Calculations on BaAu2GeS4 in I222 (at 300 K) with r2SCAN+rVV10 yield a lattice thermal conductivity along the a axis of 2.4 W m-1 K-1, a phonon thermal conductivity along b of 0.67 W m-1 K-1 and a lattice thermal conductivity along [001] of 1.2 W m-1 K-1. With r2SCAN, we obtain for monoclinic K3NpO4(OH)2·2H2O in P21/c (at a temperature of 300 K) a lattice thermal conductivity along the a axis of 1.0 W m-1 K-1, a phonon thermal conductivity along b of 0.96 W m-1 K-1 and a lattice thermal conductivity along [001] of 1.1 W m-1 K-1. With r2SCAN, we obtain for double perovskite Ba2MgWO6 in Fm-3m (at 300 K) a lattice thermal conductivity κL of 7.6 W m-1 K-1, an isotopically pure κph of 7.6 W m-1 K-1, a polycrystalline lattice thermal conductivity (100 nm grain size) of 5.1 W m-1 K-1, a lattice component of thermal diffusivity of 3.1 mm²/s, a constant-volume heat capacity of 2.48 MJ/(m³ K) and a heat-capacity-weighted phonon–phonon linewidth in per cent of frequency of 1.6. Calculations on monoclinic Mn2SnS6 in C2/m (at a temperature of 300 K) with r2SCAN+rVV10 yield a lattice thermal conductivity along the a axis of 5.2 W m-1 K-1, a phonon thermal conductivity along b of 24 W m-1 K-1 and a lattice thermal conductivity along [001] of 9.6 W m-1 K-1. With r2SCAN+U, we obtain for monoclinic MnSc2CrO6 in P21/c (at a temperature of 300 K) a lattice thermal conductivity κL of 7.6 W m-1 K-1, an isotopically pure κph of 7.6 W m-1 K-1, a polycrystalline lattice thermal conductivity (100 nm grain size) of 5.2 W m-1 K-1, a lattice component of thermal diffusivity of 2.5 mm²/s, a constant-volume heat capacity of 3.00 MJ/(m³ K) and a heat-capacity-weighted phonon–phonon linewidth in per cent of frequency of 1.8. With r2SCAN, we obtain for Ba3GaN3 in P63/m (at 300 K) a lattice thermal conductivity κL of 2.3 W m-1 K-1, an isotopically pure κph of 2.3 W m-1 K-1, a polycrystalline lattice thermal conductivity (100 nm grain size) of 1.7 W m-1 K-1, a lattice component of thermal diffusivity of 1.5 mm²/s, a constant-volume heat capacity of 1.60 MJ/(m³ K) and a heat-capacity-weighted phonon–phonon linewidth in per cent of frequency of 3.2. With r2SCAN, we obtain for tetragonal SnGeMoO6 in P42nm (at a temperature of 600 K) a lattice thermal conductivity κL of 5.5 W m-1 K-1, an isotopically pure κph of 5.6 W m-1 K-1, a polycrystalline lattice thermal conductivity (100 nm grain size) of 4.6 W m-1 K-1, a lattice component of thermal diffusivity of 1.6 mm²/s, a constant-volume heat capacity of 3.47 MJ/(m³ K) and a heat-capacity-weighted phonon–phonon linewidth in per cent of frequency of 4.0. With r2SCAN, we obtain for orthorhombic K2PtS2 in Immm (at a temperature of 600 K) a lattice thermal conductivity κL of 1.8 W m-1 K-1, an isotopically pure κph of 1.8 W m-1 K-1, a polycrystalline lattice thermal conductivity (100 nm grain size) of 1.5 W m-1 K-1, a lattice component of thermal diffusivity of 1.1 mm²/s, a constant-volume heat capacity of 1.68 MJ/(m³ K) and a heat-capacity-weighted phonon–phonon linewidth in per cent of frequency of 4.8. Calculations on tetragonal tungsten disilicide (at a temperature of 600 K) with r2SCAN (remark: metallic, and in good metals electrons carry most of the heat; by r2SCAN, their part is 71 W/(m K) at 300 K; the lattice part leaves out scattering by electrons, so may be too high) yield a lattice thermal conductivity along the a axis of 12 W m-1 K-1, a phonon thermal conductivity along b of 12 W m-1 K-1 and a lattice thermal conductivity along [001] of 18 W m-1 K-1. With r2SCAN, we obtain for β-La2WO6 in P212121 (at a temperature of 300 K) a lattice thermal conductivity along the a axis of 0.94 W m-1 K-1, a phonon thermal conductivity along b of 0.73 W m-1 K-1 and a lattice thermal conductivity along [001] of 0.90 W m-1 K-1. With r2SCAN, we obtain for Ba5Nb4O15 in P-3m1 (at 300 K) a lattice thermal conductivity κL of 2.6 W m-1 K-1, an isotopically pure κph of 2.6 W m-1 K-1, a polycrystalline lattice thermal conductivity (100 nm grain size) of 2.1 W m-1 K-1, a lattice component of thermal diffusivity of 1.1 mm²/s, a constant-volume heat capacity of 2.33 MJ/(m³ K) and a heat-capacity-weighted phonon–phonon linewidth in per cent of frequency of 2.8. With r2SCAN+rVV10, we obtain for tetragonal AgGa2AsSe2 in I-4m2 (at a temperature of 300 K) a lattice thermal conductivity κL of 1.7 W m-1 K-1, an isotopically pure κph of 1.8 W m-1 K-1, a polycrystalline lattice thermal conductivity (100 nm grain size) of 1.4 W m-1 K-1, a lattice component of thermal diffusivity of 1.1 mm²/s, a constant-volume heat capacity of 1.64 MJ/(m³ K) and a heat-capacity-weighted phonon–phonon linewidth in per cent of frequency of 3.9. With r2SCAN, we obtain for monoclinic BaCa(HPO4)2 in P21/c (at a temperature of 300 K) a lattice thermal conductivity κL of 1.3 W m-1 K-1, an isotopically pure κph of 1.3 W m-1 K-1, a polycrystalline lattice thermal conductivity (100 nm grain size) of 1.2 W m-1 K-1, a lattice component of thermal diffusivity of 0.60 mm²/s, a constant-volume heat capacity of 2.09 MJ/(m³ K) and a heat-capacity-weighted phonon–phonon linewidth in per cent of frequency of 3.6. With r2SCAN+U, we obtain for monoclinic NiP2O6 (nickel metaphosphate) in C2/c (at a temperature of 600 K) a lattice thermal conductivity along the a axis of 3.2 W m-1 K-1, a phonon thermal conductivity along b of 3.0 W m-1 K-1 and a lattice thermal conductivity along [001] of 6.3 W m-1 K-1. With r2SCAN, we obtain for trigonal Mg2ZnO3 in P-3m1 (at a temperature of 300 K) a lattice thermal conductivity along the a axis of 14 W m-1 K-1, a phonon thermal conductivity along b of 14 W m-1 K-1 and a lattice thermal conductivity along [001] of 9.1 W m-1 K-1. With r2SCAN, we obtain for rhombohedral MnIrS3 in R-3 (at a temperature of 300 K) (remark: metallic, and in good metals electrons carry most of the heat; the lattice part leaves out scattering by electrons, so may be too high) a lattice thermal conductivity along the a axis of 7.9 W m-1 K-1, a phonon thermal conductivity along b of 7.9 W m-1 K-1 and a lattice thermal conductivity along [001] of 4.7 W m-1 K-1. With r2SCAN, we obtain for tetragonal Nb2Co2AlSb in I-42d (at a temperature of 300 K) a lattice thermal conductivity κL of 17 W m-1 K-1, an isotopically pure κph of 17 W m-1 K-1, a polycrystalline lattice thermal conductivity (100 nm grain size) of 9.4 W m-1 K-1, a lattice component of thermal diffusivity of 7.3 mm²/s, a constant-volume heat capacity of 2.27 MJ/(m³ K) and a heat-capacity-weighted phonon–phonon linewidth in per cent of frequency of 0.50. With r2SCAN+U, we obtain for tetragonal MnZr(AsO4)2 in I-4m2 (at a temperature of 300 K) a lattice thermal conductivity κL of 6.9 W m-1 K-1, an isotopically pure κph of 6.9 W m-1 K-1, a polycrystalline lattice thermal conductivity (100 nm grain size) of 5.0 W m-1 K-1, a lattice component of thermal diffusivity of 2.7 mm²/s, a constant-volume heat capacity of 2.57 MJ/(m³ K) and a heat-capacity-weighted phonon–phonon linewidth in per cent of frequency of 1.7. Calculations on olivine-type MgCoSiO4 (at a temperature of 300 K) with r2SCAN+U yield a lattice thermal conductivity along the a axis of 4.6 W m-1 K-1, a phonon thermal conductivity along b of 7.8 W m-1 K-1 and a lattice thermal conductivity along [001] of 8.3 W m-1 K-1. With r2SCAN+rVV10, we obtain for orthorhombic Ba2YInTe5 in Cmc21 (at a temperature of 300 K) a lattice thermal conductivity along the a axis of 2.1 W m-1 K-1, a phonon thermal conductivity along b of 0.72 W m-1 K-1 and a lattice thermal conductivity along [001] of 0.97 W m-1 K-1. Calculations on tetragonal Li2CaSiO4 (lithium calcium silicate) in I-42m (at a temperature of 600 K) with r2SCAN yield a lattice thermal conductivity κL of 3.9 W m-1 K-1, an isotopically pure κph of 3.9 W m-1 K-1, a polycrystalline lattice thermal conductivity (100 nm grain size) of 3.5 W m-1 K-1, a lattice component of thermal diffusivity of 1.1 mm²/s, a constant-volume heat capacity of 3.62 MJ/(m³ K) and a heat-capacity-weighted phonon–phonon linewidth in per cent of frequency of 4.1. Calculations on cubic Ru2ZrGe in Fm-3m (at a temperature of 600 K) with r2SCAN yield a lattice thermal conductivity κL of 9.0 W m-1 K-1, an isotopically pure κph of 9.8 W m-1 K-1, a polycrystalline lattice thermal conductivity (100 nm grain size) of 7.4 W m-1 K-1, a lattice component of thermal diffusivity of 3.3 mm²/s, a constant-volume heat capacity of 2.68 MJ/(m³ K) and a heat-capacity-weighted phonon–phonon linewidth in per cent of frequency of 0.88. Calculations on orthorhombic MgScRhO4 in Imma (at a temperature of 300 K) with r2SCAN yield a lattice thermal conductivity along the a axis of 36 W m-1 K-1, a phonon thermal conductivity along b of 43 W m-1 K-1 and a lattice thermal conductivity along [001] of 32 W m-1 K-1. With r2SCAN, we obtain for triclinic CuMg2(PO4)2 in P-1 (at a temperature of 600 K) a lattice thermal conductivity κL of 5.9 W m-1 K-1, an isotopically pure κph of 5.9 W m-1 K-1, a polycrystalline lattice thermal conductivity (100 nm grain size) of 4.5 W m-1 K-1, a lattice component of thermal diffusivity of 1.8 mm²/s, a constant-volume heat capacity of 3.26 MJ/(m³ K) and a heat-capacity-weighted phonon–phonon linewidth in per cent of frequency of 2.7.